compound & space group & theory & result \\
\hline
Ga$_4$Te$_3$ & Pnnm & r2SCAN+rVV10 & C$_{44}$ 41.6 GPa; C$_{55}$ 25.6 GPa; C$_{66}$ 23.8 GPa \\
CuIr$_6$Ti$_5$ & Immm & r²SCAN & C$_{11}$ 331 GPa; C$_{12}$ 188 GPa; C$_{13}$ 189 GPa; C$_{22}$ 350 GPa; C$_{23}$ 187 GPa; C$_{33}$ 358 GPa \\
Fe3Ge4 & C2/m & r²SCAN & C$_{46}$ 20.4 GPa \\
WIn$_3$O$_7$ & P1 & r2SCAN+U & C$_{45}$ -21.0 GPa; C$_{46}$ 0.2 GPa; C$_{56}$ -0.3 GPa \\